First-principles data

ordered CaPt2Ge0.5Si1.5 (space group P-4m2, tetragonal) | DFT-r2SCAN | quadrupole coupling size (Ge): 36.9 MHz | highest NQR line (Ge): 6.15 MHz